Calculated properties

r2SCAN+rVV10 run on CsRbTlBr3 (space group P21/m) finished: calculated min. direct gap = 3.58 eV, calculated E_gap with SO coupling = 3.29 eV
r2SCAN+rVV10 run on RbK2Hg2Br7 (space group I4/mmm) finished: calculated min. direct gap = 1.32 eV, calculated E_gap with SO coupling = 0.34 eV
HSE06 run on Rb3CeF7 (space group Cm) finished: calculated min. direct gap = 5.18 eV, calculated E_gap with SO coupling = 5.06 eV, calculated lowest direct energy gap with spin–orbit effects = 5.06 eV
HSE06 run on SrCaYBiO6 (space group P-1) finished: calculated min. direct gap = 4.00 eV, calculated E_gap with SO coupling = 3.85 eV, calculated lowest direct energy gap with spin–orbit effects = 4.03 eV
HSE06 run on Sc3GaO6 (space group R-3) finished: calculated min. direct gap = 6.37 eV, calculated E_gap with SO coupling = 6.26 eV
HSE06 run on Mg2TeS (space group I-42d) finished: calculated min. direct gap = 3.40 eV
HSE06 run on Sr3OSe2 (space group C2/c) finished: calculated min. direct gap = 3.57 eV, calculated E_gap with SO coupling = 3.48 eV
HSE06 run on CuGaSe2 (space group P2/m) finished: calculated min. direct gap = 1.37 eV [experiment: CuGaSe2 (I-42d): band gap = 1.69 eV (single crystal)]
r2SCAN+rVV10 run on HgBe3O4 (space group Cm) finished: calculated min. direct gap = 1.77 eV
r2SCAN run on RbAu2F7 (space group C2/c) finished: calculated min. direct gap = 2.37 eV, calculated E_gap with SO coupling = 2.21 eV
vdW-DF3-opt2 run on cubic BaTiO3 finished: calculated min. direct gap = 1.90 eV [experiment: band gap = 3.41 eV (thermal gap from high-temperature equilibrium conductivity (above 600 C), conductivity minimum vs PO2)]
HSE06 run on Rb3BaMg2F9 (space group P-3m1) finished: calculated min. direct gap = 8.25 eV, calculated E_gap with SO coupling = 8.23 eV
HSE06 run on SrUO2N (space group I4/mcm) finished: calculated min. direct gap = 3.30 eV
HSE06 run on KMgBr3 (space group R-3) finished: calculated min. direct gap = 5.56 eV
r2SCAN+rVV10 run on Zn2Sb2S5 (space group P63/mmc) finished: calculated min. direct gap = 0.69 eV
HSE06 run on paraelectric LiNbO3 (space group R-3c) finished: calculated min. direct gap = 4.05 eV, calculated E_gap with SO coupling = 3.94 eV [experiment: LiNbO3 (R3c): smallest direct gap = 3.8 eV (single crystal, optical absorption); LiNbO3 (trigonal, R3c): band gap = 4.2 eV (single crystal)]
HSE06 run on Cs3Pr2PmSe6 (space group C2/m) (remark: 4f levels left out) finished: calculated min. direct gap = 2.93 eV
r2SCAN run on Ag8Cr3O12I2 (space group P63/m) finished: calculated min. direct gap = 1.58 eV, calculated E_gap with SO coupling = 1.56 eV
HSE06+D3 run on LiMg2Cd2AlTe6 (space group C222) finished: calculated min. direct gap = 2.70 eV, calculated E_gap with SO coupling = 2.41 eV, crystal density = 4.78 g/cm³, energy above the convex hull of competing phases = 28 meV per atom
HSE06 run on NpSe2Br2 (space group C2/m) finished: calculated min. direct gap = 1.57 eV
HSE06 run on ZnScGaO4 (space group R3m) finished: calculated min. direct gap = 4.25 eV
GW (G0W0@r2SCAN) run on Na2ZnGeO4 (space group Pc) finished: calculated min. direct gap = 5.74 eV, QP weight at the VBM = 0.77, QP weight at the CBM = 0.85, calculated E_gap with SO coupling = 5.67 eV, calculated lowest direct energy gap with spin–orbit effects = 5.74 eV
HSE06 run on BaCeO3 (space group Pm-3m) finished: calculated min. direct gap = 4.49 eV, calculated E_gap with SO coupling = 3.97 eV, calculated lowest direct energy gap with spin–orbit effects = 4.28 eV [experiment: BaCeO3 (Pnma): optical gap = 3.1 eV (powder, onset of absorption edge, air-annealed, optical transmission); BaCeO3 (perovskite, Pnma): band gap = 3.2 eV]
HSE06 run on Na4TcN3 (space group Cc) finished: calculated min. direct gap = 3.00 eV, calculated E_gap with SO coupling = 2.90 eV
HSE06 run on As2Te2S (space group P21/c) finished: calculated min. direct gap = 1.59 eV, calculated E_gap with SO coupling = 1.49 eV
HSE06 run on Cs2Au2VTe4 (space group C222) finished: calculated min. direct gap = 1.06 eV
r2SCAN+U run on Sr2CuO2F2 (space group I4/mmm) finished: calculated min. direct gap = 2.12 eV
HSE06 run on HfRuI6 (space group P-31m) finished: calculated min. direct gap = 2.53 eV, calculated E_gap with SO coupling = 2.21 eV, calculated lowest direct energy gap with spin–orbit effects = 2.40 eV
HSE06 run on KHgPd2F8 (space group P-1) finished: calculated min. direct gap = 0.39 eV
HSEsol run on GaAl3Sb4 (space group P-43m) finished: calculated min. direct gap = 1.29 eV, calculated E_gap with SO coupling = 0.86 eV, crystal density = 4.63 g/cm³, energy above the convex hull of competing phases = 3 meV per atom
HSE06 run on AlSi8As (space group R3m) finished: calculated min. direct gap = 1.22 eV, calculated E_gap with SO coupling = 0.49 eV
HSE06 run on C4H18N2O9P2 (space group P-1) finished: calculated min. direct gap = 7.42 eV, calculated E_gap with SO coupling = 7.42 eV